crystal, theory, remark, result
"Er₃Si₅/Si(111) Schottky contact, with Sn segregation", r2SCAN with HSE06 band edges, this method failed its lab check; 4f levels left out, electron barrier 0.15 eV; hole barrier 0.96 eV
NbB on BAs(001), r2SCAN with HSE06 band edges, this method failed its lab check, electron barrier 1.55 eV; hole barrier 0.21 eV
Zn(0001) on MgO(110) (rock salt structure), r2SCAN+rVV10 with HSE06 band edges, -, electron barrier 2.84 eV
fcc Pd(100)/c-BN(110), r2SCAN+rVV10 with HSE06 band edges, this method failed a lab check: a barrier's change between two metals on one substrate, electron barrier 3.19 eV; hole barrier 2.60 eV
trigonal Ta₂C(0001)/tetragonal Sr₃Ti₂O₇(001), r2SCAN+rVV10 with HSE06 band edges, this method failed a lab check: a barrier's change between two metals on one substrate, electron barrier -0.0714 eV; hole barrier 3.52 eV
"GdSi₂/Si(100) Schottky contact, with Pt segregation", r2SCAN with HSE06 band edges, this method failed its lab check; 4f levels left out, electron barrier 0.38 eV; hole barrier 0.74 eV
orthorhombic Co₂Si(001)/apatite Ca₅P₃O₁₂F(101̄1), r2SCAN+rVV10 with HSE06 band edges, this method failed a lab check: a barrier's change between two metals on one substrate, electron barrier 3.52 eV; hole barrier 4.03 eV
Pd(111)/Al₂O₃(112̄0) (corundum type) stack, r2SCAN+rVV10 with HSE06 band edges, -, electron barrier 3.75 eV
"V5Si3 on Si(110), with segregated Pt", r2SCAN with HSE06 band edges, this method failed its lab check, electron barrier 0.76 eV; hole barrier 0.36 eV
fcc Au(110)/orthorhombic BaMgF₄(010), r2SCAN+rVV10 with HSE06 band edges, this method failed a lab check: a barrier's change between two metals on one substrate, electron barrier 3.69 eV; hole barrier 5.77 eV
TiN(001)/Al₂O₃(011̄2) (corundum type) stack, r2SCAN+rVV10 with HSE06 band edges, -, electron barrier 3.43 eV
orthorhombic SrNbO₃(100)/tetragonal SnO₂(100), r2SCAN+rVV10 with HSE06 band edges, this method failed a lab check: a barrier's change between two metals on one substrate, electron barrier -0.383 eV; hole barrier 3.24 eV
monoclinic CuAl(001)/tetragonal Cu₂S(101), r2SCAN+rVV10 with HSE06 band edges, this method failed a lab check: a barrier's change between two metals on one substrate, electron barrier 0.59 eV; hole barrier 0.73 eV
delafossite PtCoO₂(011̄2)/cubic TiCoSb(110), r2SCAN+rVV10 with HSE06 band edges, this method failed a lab check: a barrier's change between two metals on one substrate, electron barrier 0.46 eV; hole barrier 0.94 eV
1T-PtTe₂(0001)/orthorhombic MgB₇(001), r2SCAN+rVV10 with HSE06 band edges, this method failed a lab check: a barrier's change between two metals on one substrate, electron barrier 0.63 eV; hole barrier 1.53 eV
Hf₅Ge₃/Ge(110) Schottky contact, r2SCAN with HSE06 band edges, -, electron barrier 0.48 eV; hole barrier 0.17 eV